Calculated properties

Crystal & Space group & Functional & Result \\
\hline
AlF$_{3}$ & Imma & a learned potential, harmonic, on a structure that the potential relaxed and DFT didn't & minimum optical mode frequency at Γ from a machine-learning force field (MLFF, imaginary modes negative) -44 cm^-1; ω$_{max}$(Γ) (MLIP, no LO-TO splitting) 729 cm^-1; lowest phonon frequency at cell-doubling wavevectors from a machine-learning potential (negative if imaginary) -51 cm^-1; frequency of the most unstable phonon mode with a machine-learned interatomic potential (negative, or 0 if all modes are stable) -54 cm^-1; highest phonon wavenumber calculated with a machine-learning force field 829 cm^-1 \\
YAl$_{3}$S$_{6}$ & C2/c & PET-MAD, harmonic, on a structure that the potential relaxed and DFT didn't & minimum optical mode frequency at Γ from a machine-learning force field (MLFF, imaginary modes negative) 83 cm^-1; ω$_{max}$(Γ) (MLIP, no LO-TO splitting) 507 cm^-1; lowest phonon frequency at cell-doubling wavevectors from a machine-learning potential (negative if imaginary) 53 cm^-1; frequency of the most unstable phonon mode with a machine-learned interatomic potential (negative, or 0 if all modes are stable) 0 cm^-1; highest phonon wavenumber calculated with a machine-learning force field 553 cm^-1; average phonon frequency from a machine-learning interatomic potential 259 cm^-1 \\
Sc2GaTiO6 & R-3 & PET-MAD, harmonic, on a structure that the potential relaxed and DFT didn't & minimum optical mode frequency at Γ from a machine-learning force field (MLFF, imaginary modes negative) 90 cm^-1; ω$_{max}$(Γ) (MLIP, no LO-TO splitting) 770 cm^-1; lowest phonon frequency at cell-doubling wavevectors from a machine-learning potential (negative if imaginary) 36 cm^-1; frequency of the most unstable phonon mode with a machine-learned interatomic potential (negative, or 0 if all modes are stable) 0 cm^-1; highest phonon wavenumber calculated with a machine-learning force field 770 cm^-1; average phonon frequency from a machine-learning interatomic potential 372 cm^-1 \\
HfTaN2 & P63/mmc & a learned potential, harmonic, on a structure that the potential relaxed and DFT didn't & minimum optical mode frequency at Γ from a machine-learning force field (MLFF, imaginary modes negative) 89 cm^-1; ω$_{max}$(Γ) (MLIP, no LO-TO splitting) 635 cm^-1; lowest phonon frequency at cell-doubling wavevectors from a machine-learning potential (negative if imaginary) 51 cm^-1; frequency of the most unstable phonon mode with a machine-learned interatomic potential (negative, or 0 if all modes are stable) 0 cm^-1; highest phonon wavenumber calculated with a machine-learning force field 635 cm^-1; average phonon frequency from a machine-learning interatomic potential 341 cm^-1 \\